Computed values

DFT (r2SCAN) run on ω-Nb (P6/mmm) finished: lowest optical phonon at the zone centre (negative if imaginary) = -163.1 cm⁻¹